Calculated properties

1. monoclinic Na2Ni2TiS4 (space group C2/m, no. 12): DFT-r2SCAN mean-field transition temperature T_MF 380 K, bandwidth of spin-wave excitations 511 meV
2. cubic Co2Pt2O7 (space group Fd-3m, no. 227): DFT-r2SCAN mean-field transition temperature T_MF 202 K, Curie–Weiss temperature 202 K, bandwidth of spin-wave excitations 63 meV
3. CrB-type ScGa: DFT-r2SCAN mean-field transition temperature T_MF 41 K, Curie–Weiss temperature 41 K, bandwidth of spin-wave excitations 151 meV
4. triclinic Mn(SO4)F (space group P-1, no. 2): r2SCAN+U mean-field transition temperature T_MF 110 K, Curie–Weiss temperature 109 K, bandwidth of spin-wave excitations 30 meV
5. tetragonal Ti2MnGa2 (space group P4/mbm, no. 127): DFT-r2SCAN mean-field transition temperature T_MF 889 K, Curie–Weiss temperature 889 K, bandwidth of spin-wave excitations 285 meV
6. tetragonal Sc5FeCu4 (space group P4/mmm, no. 123): DFT-r2SCAN mean-field transition temperature T_MF 1010 K, Curie–Weiss temperature 1010 K
7. cubic MgTaCo4 (space group F-43m, no. 216): DFT-r2SCAN mean-field transition temperature T_MF 1090 K, Curie–Weiss temperature 1090 K
8. orthorhombic KGdZnSe3 (space group Cmcm, no. 63): r2SCAN+rVV10 mean-field transition temperature T_MF 8.0 K, Curie–Weiss temperature -8.0 K, bandwidth of spin-wave excitations 0.59 meV, maximum spin-wave velocity 0.34 km s⁻¹
9. cubic YCu4Co3O12 (space group Im-3, no. 204): DFT-r2SCAN mean-field transition temperature T_MF 673 K
10. monoclinic K2CrS3 (space group C2/c, no. 15): r2SCAN+rVV10 mean-field transition temperature T_MF 202 K, Curie–Weiss temperature 202 K, bandwidth of spin-wave excitations 104 meV